Calculated properties

At the r2SCAN level, NiZn2 (space group Pnma, No. 62) shows a density ρ of 8.55 g/cc, an E_coh per atom of 2.73 eV per atom and an electronic DOS g(EF) of 0.291 per eV per atom.
According to r2SCAN, Na2SrCdBi2 (space group Pmc21) has an enthalpy of formation of -0.67 eV per atom.
At the r2SCAN level, Sb16O21 (space group P-43m) (no spin) shows an enthalpy of formation of -1.30 eV per atom.
According to r2SCAN, YAu9 (space group P4/m, No. 83) has a magnetic moment of 0.00 μ_B/atom.
At the PBE level, kotulskite (PdTe) shows a softest optical mode frequency at q = 0 (negative if unstable) of 80.20 cm-1.
According to PBE, antiperovskite Fe3SnN (space group Pm-3m) has an enthalpy of formation of 0.00 eV per atom.
At the r²SCAN+U level, CoCrO2(OH)2 (space group Fdd2, No. 43) shows an enthalpy of formation of -1.54 eV per atom.
At the r2SCAN level, MoSiP (space group C2/m, No. 12) shows a magnetic moment of 0.00 μ_B/atom.
According to r2SCAN, Sr(BF4)2 (space group I4/m, No. 87) has a magnetic moment of 0.00 μ_B/atom.
According to PBEsol, on the structure from HSE06, of the electrons alone, at long wavelengths, K2TiSi3O9 (space group P6_3/m, No. 176) has a refractive index n (PBEsol) of 1.784 and a birefringence Δn calculated with PBEsol of 0.101.
According to r2SCAN, Bi2TeO6 (space group Cmce, No. 64) has a density ρ of 8.82 g/cc, a ΔE vs. competing phases of 8 meV atom⁻¹ and an E_coh per atom of 3.91 eV per atom.
At the PBE level, Li2ScCu2Al (space group P4mm, No. 99) shows a density ρ of 3.77 g/cc, a ΔE vs. competing phases of 60 meV atom⁻¹, an E_coh per atom of 3.19 eV per atom and an electronic DOS g(EF) of 0.40 per eV per atom.
According to GW (G₀W₀@PBE), AlBP2 (space group P-4m2, No. 115) has a theoretical electronic band gap of 1.33 eV.
According to r2SCAN, Cs2Fe2O3F2 (space group R-3c) has an enthalpy of formation of -2.17 eV per atom.
At the r2SCAN level, Au substituting for Zn in MgZnO2 (space group R-3m) (under -1.5% of biaxial strain in the (0001) plane ({111} on the underlying cubic axes), 12.5% Au) shows a net spin magnetic moment per cell of 1 Bohr magnetons and a max. atomic spin moment ms of 0.495 Bohr magnetons.
According to MACE-MPA-0+D3(BJ) (machine-learned potential), a freestanding sheet of Hf2ZrSe6 (space group P-31m, No. 162) (3L) has a cleavage energy of 0.47 J/m².
According to r²SCAN+rVV10, YCBr (space group C2/m, No. 12) has an enthalpy of formation of -1.31 eV per atom.
According to r²SCAN+rVV10, FeSbSe (space group P2_1/c, No. 14) has a density ρ of 7.99 g/cc, a ΔE vs. competing phases of 81 meV atom⁻¹ and an E_coh per atom of 3.65 eV per atom. In experiments on it, the density is 7.65 g/cm³ (arsenopyrite type, 298 K, X-ray density).
At the r2SCAN level, Cu2Ni3O8 (space group C2/m, No. 12) shows an enthalpy of formation of -0.81 eV per atom.
At the r²SCAN+rVV10 level, Li2SiO3 (space group Ama2, No. 40) shows an enthalpy of formation of -2.64 eV per atom. As measured, Li2SiO3 (Cmc21) has a formation enthalpy of -1648.1 kJ/mol, or -2.8469 eV/atom (298 K).
According to HSE06, PbAl2Te4 (space group I-4, No. 82) has a theoretical minimum direct band gap of 1.92 eV.
At the r2SCAN level, scheelite-type YAsO4 (space group I4_1/a, No. 88) shows a high-frequency relative permittivity of 3.69, a frequency of the softest optical mode at the Brillouin-zone center of 157 cm-1, a highest zone-centre vibrational frequency including the LO shift of 892 cm-1 and a mean wavenumber of the polar vibrational modes of 227 cm-1.
At the r2SCAN level, Na2CaPbO4 (space group P2/c, No. 13) shows a magnetic moment of 0.00 μ_B/atom.
At the PBEsol level, CsRbCl2 (space group P4/mmm, No. 123) shows a density ρ of 3.131 g/cc, a ⟨dNN⟩ of 3.372 Å, an avg. distance from Rb to its 6 NNs of 3.372 Å and an avg. distance from Cs to its 6 NNs of 3.372 Å.